Compound  Space group  System  Functional  Relative DMFT spectral weight of the magnetic ions at the poorer gap edge (taken as 0 for no gap or a gap set by a wide band) [%]
CrRu4Ga3  I4/mmm  double counting: fixed, kelvin: 600  PBEsol+DMFT at 600 K with a fixed double counting  0.00